Q: What does r2SCAN give for trigonal CdMgS2 (P3m1, no. 156)?
A: The conventional cell volume is 96.04 Å³ and the number of atoms in the cell is 4.

Q: What does r2SCAN+D4 give for wurtzite AlN (P63mc)?
A: The volume of the unit cell is 41.28 Å³, the number of atoms in the cell is 4 and the volume per atom is 10.32 Å³.

Q: What does r2SCAN give for monoclinic LiNbSe3 (C2/m, no. 12)?
A: The unit cell volume (Z = 4) is 453.4 Å³.

Q: What does PBEsol give for orthorhombic Co4LaSi (Cmmm, no. 65)?
A: The unit cell volume (12 atoms) is 162.6 Å³.

Q: What does r2SCAN+rVV10 give for monoclinic Cu2HgSeSnTe3 (Cm, no. 8)?
A: The cell volume (Z = 2) is 453.0 Å³.

Q: What does PBE give for tetragonal Ba2HfO4 (I4/mmm, no. 139)?
A: The cell volume V is 239.6 Å³ and the number of atoms in the cell is 14.

Task: estimate the MACE-MPA-0 (machine-learned potential) result for hexagonal CHg2Na2Te (P-6m2, no. 187).
Answer: unit cell volume 149.3 Å³ and number of formula units Z 1

Q: What does PET-OMat-S (machine-learned potential) give for hexagonal BaCu3Ni2 (P6/mmm, no. 191)?
A: The unit cell volume is 96.47 Å³ and the number of atoms in the cell is 6.

Task: estimate the r2SCAN+rVV10 result for orthorhombic AlCuSSe (Pmm2, no. 25).
Answer: cell volume (Z = 1) 78.68 Å³

Q: What does rMS-RPBEl give for cubic O2Sc6SiSn (Fm-3m, no. 225)?
A: The unit cell volume is 686.6 Å³ and the number of formula units Z is 4.

Task: estimate the r2SCAN+rVV10 result for orthorhombic CmSeI (Pmmn, no. 59).
Answer: volume of the unit cell 220.2 Å³ and number of atoms in the cell 6

Q: What does PET-OMat-S (machine-learned potential) give for monoclinic Ce3Na2RbS6 (C2/m, no. 12)?
A: The unit cell volume is 652.9 Å³ and the number of formula units Z is 2.

Q: What does PBEsol+D3(BJ) give for chalcopyrite As2GeZn?
A: The cell volume V (16 atoms) is 349.3 Å³.

Q: What does optB88-vdW give for orthorhombic SnSr2 (Pnma, no. 62)?
A: The unit cell volume (12 atoms) is 448.7 Å³.

Task: estimate the PET-MAD-S 1.6 (machine-learned potential) result for Ag7Al3 (Pmm2).
Answer: volume of the conventional unit cell (Z = 1) 168.3 Å³

Q: What does PBE give for tetragonal Ca3Cu2N3 (I4/mmm, no. 139)?
A: The unit-cell volume (Z = 2) is 250.2 Å³ and the volume per atom is 15.64 Å³.

Task: estimate the r2SCAN result for rhombohedral Be4Cd3S6Se (R3m, no. 160).
Answer: unit cell volume (hexagonal axes) 806.2 Å³ and number of formula units Z 3

Task: estimate the PBE result for tetragonal GeSb2Se2Te2 (I-4m2, no. 119).
Answer: volume of the conventional unit cell (14 atoms) 404.8 Å³ and volume per atom 28.91 Å³

Q: What does r2SCAN+rVV10 give for orthorhombic AcLa7O8Se2Te2 (Amm2, no. 38)?
A: The conventional cell volume is 863.6 Å³ and the number of formula units Z is 2.

Q: What does LDA give for A7 Sb?
A: The cell volume (hexagonal axes, 6 atoms) is 178.9 Å³.

Q: What does r2SCAN give for orthorhombic O12Ti3W2 (Pbcn, no. 60)?
A: The cell volume (Z = 4) is 1117 Å³.

Task: estimate the MACE-MPA-0 (machine-learned potential) result for rhombohedral Cd3Te4Zn (R3m, no. 160).
Answer: volume of the unit cell (hexagonal axes) 840.0 Å³ and number of atoms in the cell 24

Task: estimate the r2SCAN result for trigonal Ba8OS7 (P-3m1, no. 164).
Answer: volume of the conventional unit cell 497.5 Å³, number of formula units Z 1 and volume per atom 31.09 Å³

Q: What does vdW-DF3-opt2 give for monoclinic As2Se2Te (C2/m, no. 12)?
A: The volume of the unit cell (20 atoms) is 507.4 Å³.